Ag3BiO3 (space group I41), Ag on Bi's site, site 8b at 0.1 0.78 0.63, in equilibrium with the phases into which the crystal would decompose
functional: r2SCAN with HSE06 band edges
formation energy with Fermi level at valence band top (charge -2): 3.19 eV
formation energy with Fermi level at valence band top (charge -3): 5.97 eV
formation energy with Fermi level at valence band top (charge -4): 8.57 eV

Cu6SnWSe8 (copper tin tungsten selenide) (space group F-43m), antisite Cu on the Sn sublattice (CuSn), in the growth environment that most promotes this defect
functional: r2SCAN with HSE06 band edges
formation energy with Fermi level at valence band top (charge -2): 2.30 eV
formation energy with Fermi level at valence band top (charge -3): 4.02 eV

Dy2OS2 (space group P21/c), S vacancy, site 4e at 0.42 0.22 0.47, in the growth that favours it most
functional: r2SCAN with HSE06 band edges
remark: further charges may be stable
formation energy with Fermi level at valence band top (charge +2): -2.78 eV
formation energy with Fermi level at valence band top (charge +1): -0.66 eV
formation energy with Fermi level at valence band top (charge 0): 2.09 eV

1T-SnSeS, antisite Se on the S sublattice (SeS), in the growth environment that most promotes this defect
functional: r2SCAN+rVV10 with HSE06 band edges
formation energy with Fermi level at valence band top (charge +2): 0.24 eV
formation energy with Fermi level at valence band top (charge +1): -0.08 eV
formation energy with Fermi level at valence band top (charge 0): 0.01 eV

InAlTe3 (space group Cc), interstitial H, in the growth that favours it most
functional: r2SCAN+rVV10 with HSE06 band edges
formation energy with Fermi level at valence band top (charge +1): 0.62 eV
formation energy with Fermi level at valence band top (charge -1): 2.23 eV
formation energy with Fermi level at valence band top (charge -2): 4.40 eV
formation energy with Fermi level at valence band top (charge -3): 5.94 eV

Ag2PO3F (space group C2/c), Ag vacancy (VAg), Wyckoff site 4a, (x, y, z) = (0, 0, 0), atomic chemical potentials minimizing the defect formation energy
functional: r2SCAN with HSE06 band edges
remark: further charges may be stable
formation energy with Fermi level at valence band top (charge 0): 0.55 eV
formation energy with Fermi level at valence band top (charge -1): 1.82 eV

Mg2NF (space group I41/amd), interstitial H, in the growth that favours it most
functional: r2SCAN with HSE06 band edges
formation energy with Fermi level at valence band top (charge +1): -0.75 eV
formation energy with Fermi level at valence band top (charge -1): 4.29 eV

ZnInPS (space group R3m), Al dopant on a Zn site (AlZn), in the growth environment that most promotes this defect
functional: r2SCAN with HSE06 band edges
formation energy with Fermi level at valence band top (charge +1): -0.75 eV
formation energy with Fermi level at valence band top (charge 0): 0.93 eV